Simulation summary

formula  space group  theory  remark  result
tetragonal RuCo  P4/mmm  DFT-PBE  doubtful; another spin order may be lower  net moment per formula unit 0.83 μB
Heusler MnRh2Ge  Fm-3m  WC  -  total magnetic moment 4.70 μB/formula unit
ZnAl2S4  R3  DFT-r2SCAN  -  magnetic moment 0.00 μB per formula unit
Sr2Eu(PO4)2  R-3m  DFT-r2SCAN  -  total magnetic moment per formula unit 7.00 μB
monoclinic MnCa2BaCl8  P2/m  r2SCAN+U+rVV10  -  total magnetic moment per formula unit 5.00 μB
monoclinic Sn2Fe2Ag4Se7S  Pm  DFT (LDA)  -  magnetic moment per formula unit 0.01 μB
cubic vanadia  I213  DFT-r2SCAN  -  net moment per formula unit 0.00 μB
rhombohedral TaHf10CoBa12O36  R3m  r2SCAN+rVV10  -  magnetic moment 0.00 μB/formula unit
monoclinic WB26N27  Cm  r2SCAN+rVV10  the magnetic order is undecided  net moment 1.00 μB/formula unit
CdSnIrO6  P312  DFT-r2SCAN  the magnetic order is undecided  total spin moment 0.00 μB/formula unit
orthorhombic YGe2  Cmcm  DFT-r2SCAN  -  total magnetic moment 0.00 μB/formula unit
tetragonal YC2  I4/mmm  DFT-PBE  -  magnetic moment 0.00 μB per formula unit
ThSn2N  P4/nmm  r2SCAN+rVV10  -  magnetic moment per formula unit 0.00 μB
orthorhombic Pt5V  Cmmm  DFT (LDA)  -  magnetic moment per formula unit 0.43 μB
rhombohedral VMn3S4  R-3m  r2SCAN+rVV10  -  total magnetic moment 0.00 μB/formula unit
hexagonal Co13Y3B2  P6/mmm  DFT-PBE  -  magnetic moment 14.18 μB/formula unit